Simulation summary

Calculations on Ra2ZnTeO6 [Fm-3m] with DFT (r2SCAN) yield a r2SCAN gap without the coupling of 1.18 eV.
With DFT (r2SCAN), we obtain for Ba2ZnMoN4 [Pmmn] a r2SCAN gap without the coupling of 1.44 eV.
With DFT (r2SCAN), we obtain for C20H14N6PdS4 [P-1] a r2SCAN gap without the coupling of 0.50 eV.
With DFT (r2SCAN), we obtain for defect chalcopyrite mercury thiogallate [I-4] a r2SCAN gap without the coupling of 2.05 eV. As measured, it has a band gap of 2.84 eV (defect chalcopyrite, 298 K).
Calculations on Bi(SeO3)Cl [Pnma] with DFT (r2SCAN) yield a r2SCAN gap without the coupling of 4.24 eV.
Calculations on InTeS [P2_1/c] with DFT (r2SCAN) yield a r2SCAN gap without the coupling of 0.13 eV.
Calculations on Na2MgAlF7 [Imma] with DFT (r2SCAN) yield a r2SCAN gap without the coupling of 7.83 eV.
With DFT (r2SCAN), we obtain for CdVSbO6 [P-31c] a r2SCAN gap without the coupling of 1.85 eV.
Calculations on ordered BaSe1.5S0.5 [P1] with DFT (r2SCAN) yield a r2SCAN gap without the coupling of 1.12 eV.
Calculations on normal spinel magnesium gallate with DFT (r2SCAN) yield a r2SCAN gap without the coupling of 4.11 eV.
With DFT (r2SCAN), we obtain for C13H8BrNO3S [P-1] a r2SCAN gap without the coupling of 1.92 eV.